r²SCAN with HSE06 band edges run on ZnWN2 (P63/mmc) finished: p-type Fermi-level pinning energy relative to the valence band maximum = -1.04 eV, n-type doping limit (E_CBM − EF) = 1.18 eV
r²SCAN+rVV10 with HSE06 band edges run on monoclinic Sr₂ZnBiP (P2₁/m, No. 11) finished: p-type Fermi-level pinning energy relative to the valence band maximum = -0.59 eV, n-type doping limit (E_CBM − EF) = -0.15 eV
r²SCAN+rVV10 with HSE06 band edges run on monoclinic InAlTe₃ (Cc, No. 9) finished: p-type Fermi-level pinning energy relative to the valence band maximum = -0.11 eV, n-type doping limit (E_CBM − EF) = 0.07 eV
r²SCAN with HSE06 band edges run on AgGeSiP3 (Cm) (remark: only lower bounds) finished: p-type Fermi-level pinning energy relative to the valence band maximum = -1.29 eV
r²SCAN with HSE06 band edges run on Y2ScInS6 (R3) finished: p-type Fermi-level pinning energy relative to the valence band maximum = 0.83 eV, n-type doping limit (E_CBM − EF) = 0.16 eV
r²SCAN+rVV10 with HSE06 band edges run on β-PbO (Pbcm, No. 57) finished: p-type Fermi-level pinning energy relative to the valence band maximum = 0.65 eV, n-type doping limit (E_CBM − EF) = -0.04 eV
r²SCAN with HSE06 band edges run on tetragonal CuAl₃P₂Se₂ (P-4m2, No. 115) finished: p-type Fermi-level pinning energy relative to the valence band maximum = 0.25 eV, n-type doping limit (E_CBM − EF) = 0.79 eV
r²SCAN+rVV10 with HSE06 band edges run on SrMg2As2 (P-3m1) finished: p-type Fermi-level pinning energy relative to the valence band maximum = -0.24 eV, n-type doping limit (E_CBM − EF) = -0.40 eV